First-principles data

compound & space group & method & unit-cell volume (hexagonal axes, 24 atoms) [Å³] & volume per atom [Å³] \\
\hline
LiRuF₆ & No. 148 & MACE-MPA-0 (machine-learned potential) & 345.5 & 14.40 \\